r2SCAN gives Ra2YbSnO6 in Fm-3m, No. 225 an O quadrupolar coupling magnitude of 4.72 MHz and a highest nuclear quadrupole resonance frequency of oxygen of 1.41 MHz. r2SCAN+rVV10 gives La3AlO in Pm-3m, No. 221 a reflectance trough wavelength of 540 nm and a reflectance at the local minimum of the reflection spectrum of 59 %. r2SCAN predicts that dilute-limit H incorporation in Nb5C2 in C2/c, No. 15 has a ΔH_sol(H on C site) of -0.06 eV, a solution energy of H on the C site at saturation of 0.55 eV and a change in supercell volume on replacing one carbon atom with hydrogen of -2.3 Å³. r2SCAN predicts that Ba2Zn4Ga3Ge in P-4m2, No. 115 has a number of 4p electrons per gallium atom in filled states of 3.1, a band center ε_4p − E_F of occupied Ga states of -2.13 eV, a number of 4s electrons per germanium atom in filled states of 1.7, a band center ε_4s − E_F of occupied Ge states of -8.07 eV, a number of 4p electrons per germanium atom in filled states of 3.5 and a band center ε_4p − E_F of occupied Ge states of -2.58 eV. r2SCAN predicts that Y2Mo4O15 (100) in P21/c, No. 14 (outermost layer a half layer of O, subsurface O and MoO) has a filled surface-state level above E_v of 0.28 eV and an average surface stress (f_xx + f_yy)/2 (positive in tension) of 0.4 N/m. r2SCAN+rVV10 gives amorphous Ge28Sb34Te38 (at.%) (remark: a learned potential made the glass) a mass density (ρ) of 5.756 g/cm3, an E of 27.706 GPa, an average CN of 2.983, a mean bond distance of 2.765 Å and a formation energy per atom of 0.074 eV/atom. r2SCAN gives a nickel atom occupying a gold lattice site (Ni_{Au}) (next to 5 Au, 4 Sc and 1 V) in ScVAu4 in P4/mmm, No. 123 (on 1 of 16 sublattice sites) a DOS near E_F (about ±0.4 eV) of 0.455 states/eV per atom, a spin polarization around the Fermi energy of 27.26 %, a total spin magnetic moment of the cell of 7.382 μB and a maximum local spin moment of 2.205 μB. r2SCAN gives Nb9PdAs7 (10-10) in P-6, No. 174 (outermost layer Nb (out of NbAs), subsurface Nb) a WF of 3.66 eV. HSE06 predicts that Cu2SiSe2S (100) in Cmc21, No. 36 (outermost layer Se, subsurface Cu, from the bulk band edges) has a conduction band minimum below the vacuum level of 3.53 eV. r2SCAN+U predicts that CaNiP2O7 in P-1, No. 2 (absolute temperature 600 K) has a third-order force as a percentage of the second-order force for classical thermal displacements of 19, a percentage contribution of four-phonon processes to the scattering of heat-carrying phonons of 17 and a percentage of lattice thermal conductivity from wave-like tunnelling of 31. r2SCAN+rVV10 gives Rb3PmSm2S6 in C2/m an electron mass parallel to the a-axis of 0.50 m_0, an electron effective mass m_e* along the b direction of 0.50 m_0 and an electron effective mass perpendicular to the ab plane of 0.70 m_0. r2SCAN predicts that AsP2O7 in P1, No. 1 has a RI for light linearly polarised in the direction θ = 68° (from z), φ = 106° (from x) of 1.687, a RI for light linearly polarised in the direction θ = 41° (from z), φ = −137° (from x) of 1.742 and a RI for light linearly polarised in the direction θ = 57° (from z), φ = 1° (from x) of 1.760. r2SCAN predicts that KTl in P63/mmc, No. 194 has a ħω_p of 0.79 eV, a Fermi velocity v_F (rms) of 2.60 ×10⁵ m/s, a resistivity–mean free path product (ρλ) of 222 ×10⁻¹⁶ Ω m², a minimum unscreened plasma frequency of 0.27 eV, a maximum Drude plasma frequency of 0.95 eV and a ρ × λ (best axis) of 154 ×10⁻¹⁶ Ω m². HSE06 predicts that Ta2TiSi2C5 in P3m1, No. 156 (biaxially strained by -1.5% in the (11-20) plane) has an atomic volume of 12.1 Å³/atom. PBEsol+U gives Magnéli phase V4O7 an optical dielectric constant of 12.3, an ionic dielectric constant of 16.2, a refraction index of 3.51, an optical anisotropy Δn of 0.833, an optical reflectivity at photon energies below E_g of 0.310 and an electronic contribution to the polarizability of 21.0 Å³ per formula unit. r2SCAN predicts that Sr5Au2In in I4/mcm, No. 140 has a real relative permittivity (n² − k²) at 633 nm of -6.8 and an absorptive part ε_2 of the complex permittivity for 633 nm light of 12. r2SCAN + spin-orbit coupling predicts that HTeO3 in Pna21, No. 33 has a spin splitting of the valence band of 0.00 meV and a conduction band spin-splitting energy of 20 meV. PBEsol gives V2GaN MAX phase an atomic volume of 11.4 Å³/atom. r2SCAN+rVV10 predicts that Ca2MgSn3Te6 in C2/m has a stiffness matrix element C46 of -6.9 GPa. r2SCAN+rVV10 predicts that Li8Cd4InSn2SbTe16 in P-4, No. 81 has a formation enthalpy of -0.62 eV/atom. r2SCAN+rVV10 predicts that amorphous (Al2O3)0.449(TiO2)0.551 (remark: a learned potential made the glass) has an average Al Born effective charge Z* of 3.11 e, an average O Born effective charge Z* of -2.16 e and an average Ti Born effective charge Z* of 4.53 e. r2SCAN gives Sc5Sn in Cmmm, No. 65 an atomic volume of 23.7 Å³/atom. HSE06 predicts that Rb2LiCrBr6 in P-3m1, No. 164 has a magnitude of the largest Cr magnetic moment within atomic spheres of 2.92 μB. HSE06 + spin-orbit coupling gives holes in orthorhombic Sr2Ge in Pnma a peak thermoelectric power factor per relaxation time at 300 K of 8.8 ×10¹⁰ W/(m K² s), a peak thermoelectric power factor per relaxation time at 600 K of 17 ×10¹⁰ W/(m K² s) and a peak thermoelectric power factor per relaxation time at 900 K of 24 ×10¹⁰ W/(m K² s). r2SCAN+U predicts that LiTl2Pu3O12 in C2/m, No. 12 has an energy above the convex hull of 204 meV per atom and a calculated density of 7.32 g/cm3. r2SCAN gives AmTaN3 in Pnma, No. 62 a ħω_p of 1.18 eV, a Fermi velocity v_F (rms) of 1.22 ×10⁵ m/s, a resistivity–mean free path product (ρλ) of 48.2 ×10⁻¹⁶ Ω m², a minimum unscreened plasma frequency of 0.99 eV, a maximum Drude plasma frequency of 1.38 eV and a ρ × λ (best axis) of 36.1 ×10⁻¹⁶ Ω m². r2SCAN gives SnZn4Se5 in Imm2, No. 44 (biaxially strained by +1% in the (001) plane) a ΔE vs. the undeformed cell of 0.820 meV per atom and an average of the two in-plane principal stresses (tension taken as positive) of 0.517 GPa. r2SCAN predicts that Ag3(AsF6)F6 in P-1, No. 2 has an electron effective mass m_e* along the c direction of 0.24 m_0, an effective mass of electrons (8° from the normal to the a–c plane) of 6.4 m_0 and an electron effective mass at 9° from the a axis of 19 m_0. vdW-DF2 predicts that ZrSnS3Te in P3m1 has a DOS near E_F (about ±0.2 eV) of 0.165 states/eV per atom. r2SCAN gives ZrWCr in Imma, No. 74 a partial DOS of Zr 4d states at E_F per eV and Zr atom of 0.41, a partial DOS of W 5d states at E_F per eV and W atom of 0.36 and a partial DOS of Cr 3d states at E_F per eV and Cr atom of 0.58. r2SCAN+rVV10 gives La6NiOs2Br3 in C2/m a mean imaginary part of the interband dielectric function from 800 to 2500 nm of 13. r2SCAN+rVV10 predicts that CuAuO(SeO3) in P21/c, No. 14 has a formation enthalpy of -0.59 eV/atom.